Computed values

La$_5$Ga$_2$Bi$_2$ in Cmce, no. 64 / r²SCAN+rVV10 / electronic density of states N(E$_F$) with SO coupling 0.55 per eV per atom
tetragonal CrB, (114) surface plane, no spin / GGA-PBEsol / work function φ 4.78 eV [measured: CrB (Cmcm): work function = 3.03 eV (298 K)]